Computed values

- AuCa2Ge4Ni3 in #115: r2SCAN ρλ along the worst axis 30.3 ×10⁻¹⁶ Ω m²
- Zr4TaC3N2 in R-3m: SG4 density of states within about 0.2 eV of the Fermi energy 0.232 states/eV per atom
- Al4N3P in #156: rev-vdW-DF2 E_form -1.12 eV per atom
- Ca4O20Si4Sn3Ti in #2: r2SCAN main component Vzz of the EFG tensor at Ti -10.7 ×10²¹ V/m², Ti quadrupolar asymmetry parameter ηQ 0.20, Ti quadrupolar coupling magnitude 64.1 MHz, highest zero-field quadrupole resonance frequency of the Ti nuclei 13.7 MHz
- CoMnTi2W4 in #115, 1 + 1 superlattice: r2SCAN (remark: doubtful: it includes the strain energy of another functional's geometry) E_form -0.02 eV per atom
- Mo3S6Se2Sn in #156, V_Mo[0] (site 3 of 3), 36-atom cell: r2SCAN+rVV10 density of states within about 0.4 eV of the Fermi energy 0.228 states/eV per atom
- hexagonal GePd2 in #189, -3% biaxial strain in the (0001) plane: r2SCAN (remark: without LO-TO splitting) maximum zone-center phonon frequency (no LO-TO splitting) 256 cm⁻¹
- Ba2MgS5Zr in #36: r2SCAN+rVV10 and r2SCAN average energy of the polar longitudinal-optic modes 29 meV
- fcc Al(100) on orthorhombic GeAsSe(001): r2SCAN+rVV10 with HSE06 band edges (remark: this method failed a lab check: a barrier's change between two metals on one substrate) n-type SBH 1.10 eV, p-type SBH 1.18 eV
- CrB-type HfPt(110) surface: r2SCAN work function Φ 4.41 eV
- Ba6Sc2W3O18 in R-3m, at 600 K: r2SCAN frequency at which the normalised accumulated lattice thermal conductivity for 100 nm crystallites reaches 50% 64 cm⁻¹, frequency at which the normalised accumulated lattice thermal conductivity for 100 nm crystallites reaches 90% 322 cm⁻¹
- AsFS5 in #1: r2SCAN+rVV10 volume 22.8 Å^3/atom